When a substitutional Sb impurity at the Hf site in HfZr<sub>3</sub>O<sub>8</sub> (P1) is calculated with the study of a defect in HSE06 (on r2SCAN's structures), the HSE06 donor charge transition level below the conduction band minimum is 2.34 eV, the defect acceptor charge transition level (CTL) relative to E<sub>V</sub> from the HSE06 hybrid functional is 3.20 eV and the HSE06 depth of the defect's deepest level from the nearer band edge is 2.34 eV.